Simulation summary

We ran DFT (r2SCAN) on Ti4Mo5 (C2/m, no. 12) and found that its electrons per atom (filled shells, Ti 3d) is 2.8, its band centre from the Fermi level (filled shells, Ti 3d) is -1.47 eV, its electrons per atom (filled shells, Mo 4d) is 5.4 and its band centre from the Fermi level (filled shells, Mo 4d) is -2.01 eV. We ran full matrix elements in PBEsol, on HSE06's bands on chalcopyrite ZnGeP2 (I-42d) and found that its electron mobility from full matrix elements is 390 cm²/(V s). When the Pd(001)/MgCO3(10−14) interface is calculated with r²SCAN+rVV10 with HSE06 band edges, the electron barrier is 3.07 eV. We ran r²SCAN+U on Ba2CrWO6 (I4/mmm, no. 139) (at 300 K) and found that its lattice thermal conductivity is 4.8 W/(m K), its isotopically pure lattice thermal conductivity is 4.8 W/(m K), its lattice thermal conductivity in 100 nm grains is 3.6 W/(m K), its lattice thermal diffusivity is 1.9 mm²/s, its isochoric heat capacity is 2.44 MJ/(m³ K) and its heat capacity weighted anharmonic linewidth percent of frequency is 2.1. We ran DFT (r2SCAN) on TiZn5 (Cmmm, no. 65) and found that its elastic constant (C44) is 62.0 GPa, its elastic constant (C55) is 58.1 GPa and its elastic constant (C66) is 79.2 GPa. We ran DFT (r2SCAN) on FeCuAl2 (Fm-3m, no. 225) and found that its colour CIELAB (L*) is 81, its colour CIELAB (a*) is 0.00, its colour CIELAB (b*) is 11 and its colour CIELAB (C*) is 11. We ran SevenNet-l3i5 (machine-learned potential) on NaZrPO5 (C2/c, no. 15) and found that its volume is 13.4 Å³/atom. When a nanosheet of Cr2Te2BrI (Pmm2, no. 25) (2 layers) is calculated with r²SCAN+D3(BJ), the cleavage energy is 0.31 J/m2. When Sc2S3(001) [Fddd] covered by CuSe2(010) [Pnnm] is calculated with r²SCAN+rVV10 (remark: this method failed a lab check: work of separation), the work of separation is 0.94 J/m². We ran DFT (r2SCAN) on Mg2Ir3Ge (R-3m) and found that its field gradient Vzz (Mg) is -1.03 ×10²¹ V/m², its field gradient's asymmetry (Mg) is 0.00, its quadrupole coupling size (Mg) is 4.97 MHz, its highest NQR line (Mg) is 1.49 MHz, its field gradient Vzz (Ge) is -10.8 ×10²¹ V/m² and its field gradient's asymmetry (Ge) is 0.00. We ran DFT (r2SCAN) on Tb5Si3C (P63/mcm) and found that its interband ε2 (3 eV) is 11 and its interband ε2 (5 eV) is 10. We ran DFT (r2SCAN) on LaYZn2As2O2 (P4mm, no. 99) (remark: signs depend on the cell's orientation) and found that its piezoelectric strain coefficient (d15) is -58.0 pC/N, its piezoelectric strain coefficient (d31) is -2.0 pC/N and its piezoelectric strain coefficient (d33) is 1.7 pC/N. We ran DFT (r2SCAN) on Fe4Ge (I4/m, no. 87) and found that its shear modulus is 56 GPa. When Lu2AuCu (Pmc2_1, no. 26) is calculated with r²SCAN+D3(BJ), the density of states within about 0.2 eV of the Fermi level is 0.699 states/eV per atom. We ran r²SCAN+rVV10 on C29H35NO6 (P1) and found that its energy above hull is 164 meV/atom, its cohesive energy is 4.83 eV/atom and its density is 1.30 g/cm³. When Rb2SiTeSeS (C2/m) is calculated with r²SCAN+rVV10 shifted to the HSE06 gap, the onset of direct absorption at 1 per μm is 3.43 eV, the theoretical onset above band gap is 0.42 eV, the onset of direct absorption at 10 per μm is 3.94 eV, the direct absorption at 589 nm is 0.00 per μm and the efficiency of an ideal solar cell 0.5 μm thick by direct absorption is 1.7 %. We ran DFT (r2SCAN) on Sr5PtAu (P2_1/m, no. 11) and found that its elastic constant (C44) is 16.3 GPa, its elastic constant (C55) is 14.2 GPa, its elastic constant (C66) is 11.0 GPa, its elastic constant (C15) is -2.9 GPa, its elastic constant (C25) is -3.7 GPa and its elastic constant (C35) is -2.6 GPa. We ran r²SCAN+rVV10 on melt-quenched amorphous Al–La–Nb–O (20.7 at.% Al, 10.9 at.% La, 6 at.% Nb and 62.4 at.% O) (remark: a learned potential made the glass) and found that its density is 4.58 g/cm³. We ran rev-vdW-DF2 on YInSe3 (P2_1/m, no. 11) and found that its theoretical band gap is 1.05 eV. When BaEu2(PO4)2 (R-3m) is calculated with DFT (r2SCAN), the electron effective mass is 1.60 m_e. We ran r²SCAN+rVV10 on C8H10MnN4O6 (P2_1/c, no. 14) and found that its nearest neighbours (Mn–O) is 2.17 Å. We ran r²SCAN+SOC on the (010) surface of Ca2PtAu (P21/m) (8.8 Å film) (remark: doubtful) and found that its density of states within about 0.2 eV of the Fermi level is 0.427 states/eV per atom. When BaTe(100) [Fm-3m] covered by MoP(10-10) [P-6m2] is calculated with r²SCAN+rVV10, the shortest distance across is 2.70 Å and the interface dipole is 1.71 eV. When RhAu2Zn2 (Cmmm) is calculated with DFT (r2SCAN), the volume is 15.5 Å³/atom. When Ba2CaWO6 (Fm-3m) is calculated with MACE-MPA-0 (machine-learned potential), the longitudinal speed of sound in a polycrystal is 5.429 km/s, the transverse speed of sound in a polycrystal is 3.077 km/s and the elastic Debye temperature is 408.8 K. When V5CP2 (Pbam, no. 55) is calculated with DFT (r2SCAN), the field gradient Vzz (C) is -1.10 ×10²¹ V/m², the field gradient's asymmetry (C) is 0.49, the field gradient Vzz (P) is 2.04 ×10²¹ V/m² and the field gradient's asymmetry (P) is 0.76. When zinc-blende MgSe (+2.25% biaxial strain in the (111) plane, other dimensions held) is calculated with DFT (PBEsol), the lowest optical phonon at the zone centre (negative if imaginary) is 251.6 cm⁻¹. When Gd2TiO5 (P21/c) is calculated with DFT (r2SCAN), the rms displacement along one axis at 0 K (Gd) is 0.031 Å, the rms displacement along one axis at 0 K (Ti) is 0.038 Å and the rms displacement along one axis at 0 K (O) is 0.059 Å. We ran r²SCAN+rVV10 shifted to the HSE06 gap on BaCuScTe2S (Cmcm, no. 63) and found that its theoretical onset above band gap is 0.49 eV, its onset of direct absorption at 10 per μm is 2.40 eV, its direct absorption at 589 nm is 5.7 per μm and its efficiency of an ideal solar cell 0.5 μm thick by direct absorption is 18.4 %. When melt-quenched amorphous Si–Ta–O (15.4 at.% Si, 15.4 at.% Ta and 69.2 at.% O) is calculated with r²SCAN with HSE06's shift (remark: a learned potential made the glass), the theoretical Tauc gap is 5.07 eV and the refractive index at 633 nm is 1.780. We ran DFT (r2SCAN) on DyMoC2 (Pnma, no. 62) and found that its states at the Fermi level is 0.34 per eV per atom. When Cs4AuSb (C2/c) is calculated with DFT (r2SCAN), the field gradient Vzz (Sb) is 6.67 ×10²¹ V/m², the field gradient's asymmetry (Sb) is 0.53, the quadrupole coupling size (Sb) is 87.5 MHz and the highest NQR line (Sb) is 25.0 MHz.